At the r2SCAN with HSE06 band edges level, N on the O site (N<sub>O</sub>) in Ba<sub>3</sub>Al(BO<sub>3</sub>)<sub>3</sub> (R-3) (18f (0.03, 0.89, 0.13), growth conditions giving the lowest defect formation energy) shows an E<sub>form</sub> (E<sub>F</sub> at midgap) of 1.92 eV.